Calculated properties

Crystal  Space group  Case  Method  Remark  Result
tetragonal P2 Pd2 Y1  I4/mmm, #139  -  DFT (r2SCAN)  -  resistivity times mean free path along worst axis 19.1 ×10⁻¹⁶ Ω m²
tetragonal Fe1 La2 N1 Zn1  P4/mmm, #123  -  DFT (r2SCAN)  -  field gradient Vzz (La) -22.4 ×10²¹ V/m²; field gradient's asymmetry (La) 0.03; quadrupole coupling size (La) 111 MHz; highest NQR line (La) 23.9 MHz; field gradient Vzz (Fe) -7.20 ×10²¹ V/m²; field gradient's asymmetry (Fe) 0.00
tetragonal As1 O1 Y1 Zn1  P4/nmm, #129  Y-on-Zn antisite  r²SCAN with HSE06 band edges  -  unpaired electrons (charge +1) 0.00; unpaired electrons (charge -1) 0.00; unpaired electrons (charge -2) 1; unpaired electrons (charge -3) 0.00
orthorhombic Al1 Cu1 Mg1 Te3  P222, #16  -  r²SCAN+rVV10  -  magnetic moment 0.0 μB per atom
tetragonal Hf1 Mn1 Rh4 Zn2  P4/mmm, #123  -  DFT (r2SCAN)  metallic, and in good metals electrons carry most of the heat  bulk over shear modulus 2.39; longitudinal sound speed 5.15 km/s; transverse sound speed 2.67 km/s; mean sound speed 2.99 km/s; Debye temperature 366 K; minimum lattice thermal conductivity 0.99 W/(m K)
tetragonal Al1 La1 Sn1  P4/nmm, #129  -  DFT-PBEsol  -  density of states within about 0.2 eV of the Fermi level 0.661 states/eV per atom; shear modulus (Hill average) 18.78 GPa; Young's modulus (Hill average) 51.08 GPa; elastic constant C11 71.76 GPa; elastic constant C12 46.62 GPa; elastic constant C13 56.89 GPa
NpO(AsO4)  C2/c  -  DFT (r2SCAN)  -  electron effective mass 4.90 electron masses
hexagonal C2 Ga1 Nb4 Zn1  P-6m2, #187  -  DFT (r2SCAN)  -  colour CIELAB (L*) 73; colour CIELAB (a*) 2; colour CIELAB (b*) -6; colour CIELAB (C*) 6